Simulation summary

PBE0 run on HgRuSrH6 (R3m, no. 160) finished: unit cell volume (hexagonal axes, 27 atoms) = 307.5 Å³